Computed values

Crystal, Symmetry, Theory, Density-of-states mass of the electrons [mₑ], Density-of-states mass of the holes [mₑ], "Electrons' least distance to the next band, among the states near their edge [eV]", Electron mass in the lightest direction [mₑ], Electron mass in the heaviest direction [mₑ], Distance from the electrons' edge to the other spin's [eV]
RbCaF3, Pnma, r2SCAN meta-GGA, 0.51, 20.38, 1.73, 0.51, 0.52, 0.00